Within r2SCAN meta-GGA, NaBa₈Sr₆Gd(O₂)₁₆ [P1, No. 1] is found to have a unit cell volume of 746.9 Å³ and a number of formula units Z of 1. Within DFT (PBEsol), Ba₄Al₆O₁₂Se [I4̄3m, No. 217] is found to have a conventional cell volume (46 atoms) of 863.8 Å³ and a volume per atom of 18.78 Å³. MoPAs [Cmc2₁, No. 36] was studied in BEEF-vdW, where its volume of the unit cell (12 atoms) equals 192.8 Å³. Within r2SCAN meta-GGA, fluorite-type SnO2 [Fm-3m] is found to have a unit cell volume (12 atoms) of 130.1 Å³ and a volume per atom of 10.84 Å³. Within r2SCAN meta-GGA, Ba2MnTiO6 [R-3m] is found to have a cell volume V (hexagonal axes, Z = 6) of 782.4 Å³. Within r2SCAN+rVV10, CsCeSiSe4 [P212121] is found to have a cell volume (Z = 4) of 865.8 Å³. SrRhZnSi₂ [I4̄m2, No. 119] was studied in r2SCAN meta-GGA, where its unit cell volume equals 180.5 Å³ and its number of atoms in the cell equals 10. Within r2SCAN meta-GGA, V₄Co₂N [Fd3̄m, No. 227] is found to have a volume of the conventional unit cell of 1251 Å³, a number of atoms in the cell of 112 and a volume per atom of 11.17 Å³. Au₂B [Pnnm, No. 58] was studied in DFT (PBEsol), where its unit-cell volume (Z = 2) equals 90.56 Å³ and its volume per atom equals 15.09 Å³. A15 Nb₃Sn [Pm3̄n, No. 223] was studied in RPBE, where its volume of the unit cell equals 153.1 Å³, its number of formula units Z equals 2 and its volume per atom equals 19.14 Å³. Within PET-OMat-S (machine-learned potential), TaV₂Si₆ [C222, No. 21] is found to have a volume of the unit cell of 243.2 Å³ and a number of atoms in the cell of 18. KHClI [Pm, No. 6] was studied in MACE-MPA-0 (machine-learned potential), where its unit cell volume (4 atoms) equals 154.0 Å³ and its volume per atom equals 38.51 Å³. Within r2SCAN meta-GGA, wurtzite BeTe is found to have a unit cell volume of 90.81 Å³, a number of atoms in the cell of 4 and a volume per atom of 22.70 Å³. Within SevenNet-0 (machine-learned potential), MgO is found to have a unit cell volume of 77.02 Å³ and a number of atoms in the cell of 8. Ta2NiPdAl2 [C2/m] was studied in EAM (force field) (remark: doubtful: it relaxed to a cell whose proportions differ from the given one's by over 8%), where its unit cell volume (Z = 2) equals 191.2 Å³. Ti4CN3 [R-3m] was studied in r2SCAN meta-GGA, where its conventional cell volume (hexagonal axes, Z = 3) equals 231.4 Å³. ZrTi₃Co₄Si₄ [I4mm, No. 107] was studied in SevenNet-0 (machine-learned potential) (remark: doubtful: it relaxed to a cell whose proportions differ from the given one's by over 8%), where its conventional cell volume equals 330.8 Å³ and its number of formula units Z equals 2. Within SOGGA, Pb₅SSe₃Te [I4mm, No. 107] is found to have a unit-cell volume (20 atoms) of 570.4 Å³. Within DFT (PBEsol), CaPd2AsP3 [Imm2] is found to have a cell volume V of 272.4 Å³, a number of atoms in the cell of 14 and a volume per atom of 19.45 Å³. Ba₄ZnO₂N₂ [I4/mmm, No. 139] was studied in r2SCAN+rVV10, where its unit cell volume (Z = 2) equals 388.3 Å³. Hg₂Zn₂Se₃Te [C2, No. 5] was studied in Stillinger-Weber (force field), where its cell volume equals 427.6 Å³ and its number of formula units Z equals 2. Sr₂SSe [R3̄m, No. 166] was studied in DFT (PBEsol), where its volume of the conventional unit cell (hexagonal axes) equals 337.5 Å³ and its number of atoms in the cell equals 12. GaAlN₂ [P3m1, No. 156] was studied in SevenNet-l3i5 (machine-learned potential), where its volume of the unit cell equals 134.0 Å³ and its number of formula units Z equals 3. Within PBEsol+U, Ba₂TiZrO₆ [P4/mmm, No. 123] is found to have a unit cell volume of 136.3 Å³ and a number of formula units Z of 1. ZnB₂O₄ [C2/c, No. 15] was studied in DFT (PBEsol), where its cell volume equals 224.7 Å³ and its number of atoms in the cell equals 28. Nb₃N₂ [R3̄c, No. 167] was studied in HSE06 hybrid DFT, where its cell volume (hexagonal axes, 30 atoms) equals 366.0 Å³. half-Heusler ScAuSn was studied in WC, where its conventional cell volume equals 265.6 Å³ and its number of atoms in the cell equals 12. Within DFT (PBEsol), Cd₂MgWO₆ [P2₁/c, No. 14] is found to have a unit cell volume of 228.0 Å³ and a number of atoms in the cell of 20. Ag₂MgGeS₄ [I4̄, No. 82] was studied in HSE06 hybrid DFT, where its unit-cell volume equals 361.1 Å³ and its number of atoms in the cell equals 16. W₂O₅ [P2/m, No. 10] was studied in r2SCAN+U, where its cell volume V (14 atoms) equals 188.3 Å³. GeCTe₄ [C2, No. 5] was studied in DFT (PBE), where its unit cell volume (Z = 4) equals 853.7 Å³. Within PBE+D3(BJ), W₃MoSe₈ [P6̄m2, No. 187] is found to have a unit cell volume of 237.8 Å³ and a number of formula units Z of 1.